Calculated properties

formula; space group; theory; result
InZnEu; Imm2, #44; r²SCAN; "unit-cell volume 301.0 Å³; number of atoms in the cell 12; volume per atom 25.08 Å³"
Hf3ZrSi4; Pm, #6; PET-MAD-S 1.6 (machine-learned potential); "unit cell volume 137.0 Å³; number of formula units Z 1"
RhCoTiSi; Cmmm, #65; GGA-PBEsol; "volume of the conventional unit cell 397.8 Å³; number of atoms in the cell 32; volume per atom 12.43 Å³"
ReTlS4; I41/amd, #141; GGA-PBE; "volume of the conventional unit cell 756.8 Å³; number of formula units Z 4"
Ni5AgTe8; F-43m, #216; r²SCAN; "cell volume V 1285 Å³; number of atoms in the cell 56"
ordered AlP0.25Sb0.75; Pmm2, #25; r²SCAN; conventional cell volume (8 atoms) 216.0 Å³
Cu2HgSiS4; I-42m; HSE; "unit cell volume 312.0 Å³; number of formula units Z 2; volume per atom 19.50 Å³"
ZnV2O6; C2; r²SCAN; "volume of the conventional unit cell 396.4 Å³; number of formula units Z 2"